[r²SCAN+rVV10 with HSE06 band edges] rock-salt SrSe [Fm-3m], barium on the strontium site, optimal growth conditions for forming the defect: defect formation energy at mid-gap = 0.28 eV
[r²SCAN with HSE06 band edges] monoclinic Cd2Si2AsP3 [C2], oxygen on the phosphorus site, growth environment most conducive to this defect, lattice site 4c (0.25, 0.24, 0.3): defect formation energy at mid-gap = 2.02 eV
[r²SCAN+rVV10 with HSE06 band edges] trigonal CdZnSe2 [P3m1], aluminum on the zinc site, optimal growth conditions for forming the defect: defect formation energy at mid-gap = -0.29 eV
[r²SCAN with HSE06 band edges] Ga3AlP4 [I-42m], Si on Ga's site, site 2a at 0 0 0, in the growth that favours it most: defect formation energy at mid-gap = 0.14 eV
[r²SCAN with HSE06 band edges] 3C-SiC, interstitial copper, optimal growth conditions for forming the defect: defect formation energy at mid-gap = 4.26 eV
[r²SCAN+rVV10 with HSE06 band edges] cinnabar-type HgSe, vacancy on the mercury sublattice, optimal growth conditions for forming the defect: defect formation energy at mid-gap = 1.10 eV
[r²SCAN with HSE06 band edges] SrO2 [C2/c], Cl on O's site, in equilibrium with the phases into which the crystal would decompose: defect formation energy at mid-gap = 1.77 eV
[r²SCAN+rVV10 with HSE06 band edges] cubic Au3NbTe4 [P-43m], titanium on the niobium site, optimal growth conditions for forming the defect: defect formation energy at mid-gap = -0.01 eV